BaCa2P2 in P-3m1 by r2SCAN+SOC => valence-band spin splitting 0.00 meV, spin-splitting coefficient αVB 0.00 eV Å, conduction-electron spin splitting 0.00 meV, conduction-band spin-splitting coefficient α 0.00 eV Å
rhombohedral Sc₃GaO₆ in R3̄, no. 148 by r2SCAN+SOC => valence-band spin splitting 0.00 meV, spin-splitting coefficient αVB 0.00 eV Å, conduction-electron spin splitting 0.00 meV, conduction-band spin-splitting coefficient α 0.00 eV Å